According to r²SCAN, with HSE06's ε∞, alpha-BiFeO₃ has a maximum zone-center phonon frequency with LO-TO splitting of 630 cm-1.